Pb3SiO8 in Immm, no. 71 by DFT (r2SCAN) -> unit cell volume 298.3 Å³, number of formula units Z 2
ordered GeS0.5Se1.5 in C2, no. 5 by DFT-PBEsol -> volume of the conventional unit cell 623.9 Å³, number of atoms in the cell 24
Ba4MgO5 in I4/m, no. 87 by rSCAN -> cell volume (20 atoms) 373.1 Å³
CuMn5O12 in C2/m, no. 12 by r2SCAN+U+rVV10 -> conventional cell volume 374.0 Å³, number of formula units Z 2, volume per atom 10.39 Å³
TaRh in P2_1/m, no. 11 by BEEF-vdW -> unit cell volume (4 atoms) 64.81 Å³
ErLuCl6 in C2, no. 5 by r2SCAN+rVV10 -> unit cell volume 458.9 Å³, number of atoms in the cell 16
Th3N4 in R-3m, no. 166 by optB86b-vdW -> cell volume V (hexagonal axes) 353.0 Å³, number of atoms in the cell 21
Cu2Al2STe3 in C2 by DFT-PBEsol -> unit cell volume 390.3 Å³, number of formula units Z 2
Ti2CdC in P6_3/mmc, no. 194 by PET-MAD-S 1.6 (machine-learned potential) -> unit-cell volume (Z = 2) 118.7 Å³, volume per atom 14.83 Å³
A15 Fe in Pm-3n, no. 223 by DFT-PBEsol -> cell volume V (8 atoms) 88.55 Å³
MnCo2RhP2 in Pmn21 by DFT-PBE -> cell volume V (12 atoms) 140.3 Å³
LaAuSn in P6_3/mmc, no. 194 by OFR2 -> volume of the conventional unit cell (Z = 2) 156.4 Å³
K2TeBr4 in I4/mmm by r2SCAN+rVV10 -> unit cell volume (14 atoms) 481.9 Å³, volume per atom 34.42 Å³
NbSi2 in Ccce, no. 68 by DFT-PBEsol -> unit cell volume (Z = 12) 517.7 Å³
Zr2NbAg in P4/mmm, no. 123 by SCAN -> volume of the unit cell 79.94 Å³, number of atoms in the cell 4
Na32Mn7HfO32 in P1, no. 1 by r2SCAN+U -> unit cell volume 972.0 Å³, number of atoms in the cell 72, volume per atom 13.50 Å³
Cs2ZnGe3Se8 in P2_12_12_1, no. 19 by LAK -> cell volume (56 atoms) 1818 Å³
NbMoSi3C5 in R3m by SevenNet-l3i5 (machine-learned potential) -> conventional cell volume (hexagonal axes) 349.9 Å³, number of formula units Z 3
TlBO3 in R-3c, no. 167 by hybrid DFT (HSE06) -> unit-cell volume (hexagonal axes) 342.9 Å³, number of formula units Z 6
CsY3Zr5N9 in P6_3mc, no. 186 by r2SCAN+rVV10 -> unit cell volume 499.7 Å³, number of atoms in the cell 36
TiC in P6_3/mmc, no. 194 by DFT (r2SCAN) -> unit cell volume (Z = 2) 43.05 Å³
LiYF4 in P3, no. 143 by r2SCAN0 -> unit cell volume 197.1 Å³, number of atoms in the cell 18
MgCdTe2 in R3m by DFT-PBE -> cell volume V (hexagonal axes, 12 atoms) 424.0 Å³
LiSbBr4 in R-3m, no. 166 by rVV10 -> unit cell volume (hexagonal axes, Z = 3) 498.8 Å³